DFT results

r2SCAN+rVV10 gives CaPbTe₂ (space group No. 166) a unit cell volume (hexagonal axes) of 401.9 Å³ and a number of formula units Z of 3.
HSE06 gives CdPb₄S₅ (space group No. 87) a cell volume (20 atoms) of 509.0 Å³.
PET-MAD-S 1.6 (machine-learned potential) gives Hf₆Rh₄TiZr (space group No. 107) a unit-cell volume (24 atoms) of 441.4 Å³.
PET-OMAD-S (machine-learned potential) predicts that GaN₂Y (space group No. 156) has a unit cell volume (12 atoms) of 175.0 Å³ and a volume per atom of 14.59 Å³.
r²SCAN gives N₄TiW₃ (space group No. 221) a volume of the conventional unit cell of 79.76 Å³ and a number of formula units Z of 1.
SevenNet-l3i5 (machine-learned potential) predicts that Co₅Ru (space group No. 164) has a cell volume of 139.7 Å³, a number of formula units Z of 2 and a volume per atom of 11.64 Å³.
vdW-DF-cx predicts that alpha-cadmium phosphide (space group No. 137) has a cell volume V of 933.6 Å³, a number of atoms in the cell of 40 and a volume per atom of 23.34 Å³.
GGA-PBEsol predicts that InRh₂Zn (space group No. 123) has a unit-cell volume of 58.56 Å³ and a number of atoms in the cell of 4.
PET-OMAD-S (machine-learned potential) gives natrite (sodium carbonate) a volume of the unit cell (Z = 4) of 276.9 Å³ and a volume per atom of 11.54 Å³.
GGA-PBE gives NiRuAl2 (space group Fm-3m) a volume of the conventional unit cell (16 atoms) of 205.3 Å³ and a volume per atom of 12.83 Å³.
r2SCAN+U gives sodium nickel oxide (space group No. 63) a cell volume V (16 atoms) of 158.2 Å³.
PET-OMat-S (machine-learned potential) gives high-temperature tetragonal niobium oxyphosphate a unit cell volume (14 atoms) of 178.0 Å³ and a volume per atom of 12.72 Å³.